{"compound": "RhPt₃In intermetallic", "system": "(001)-cut slab, approximately 8 Å in thickness, {110}-oriented in the parent tetragonal frame, aluminum in place of the outermost indium", "method": "HSE06", "theoretical electronic band gap [eV]": 0.0}